Simulation summary

compound	symmetry	functional	result
EuZn₂As₂	P3̄m1, no. 164	r²SCAN	unit cell volume (Z = 1) 108.2 Å³
BaGa₂Se₄	Cccm, no. 66	PBEsol	volume of the conventional unit cell 792.9 Å³; number of atoms in the cell 28; volume per atom 28.32 Å³
Ag₂MgGeSe₄	Pc, no. 7	r2SCANh	unit cell volume (16 atoms) 413.0 Å³
Ca₃Al₂Ge₄	C2/m, no. 12	PET-OMat-S (machine-learned potential)	conventional cell volume 406.7 Å³; number of formula units Z 2
CaNbS₃	Pm3̄m, no. 221	PET-MAD-S 1.6 (machine-learned potential)	cell volume V (Z = 1) 112.0 Å³
Y₆C₃BrCl₅	Cm, no. 8	HSE06+D3	volume of the unit cell 671.2 Å³; number of formula units Z 2
Y₃Cu₄Zn₄	Immm, no. 71	r²SCAN	conventional cell volume 389.0 Å³; number of formula units Z 2; volume per atom 17.68 Å³
HfNiP	P-6m2	rSCAN	unit cell volume (3 atoms) 42.94 Å³
layered LiCoO2	R-3m	r2SCAN+rVV10	unit cell volume (hexagonal axes, 12 atoms) 94.32 Å³
Mg₂Zn₄S₅Te	P3, no. 143	HSE06	cell volume V 266.7 Å³; number of formula units Z 1; volume per atom 22.23 Å³
TiTa6W5	Immm	PBEsol	cell volume V 398.1 Å³; number of atoms in the cell 24
AlGa3P3As	R3m	HISS	unit cell volume (hexagonal axes) 495.6 Å³; number of formula units Z 3